{"formula": "Ca2CuPt3", "sg": "R-3m", "xc": "HSE", "cell volume V (hexagonal axes, Z = 3) [Å³]": 328.1}
{"formula": "Ga2MgSSe3", "sg": "P1", "xc": "r²SCAN", "volume of the conventional unit cell [Å³]": 172.9, "number of formula units Z": 1}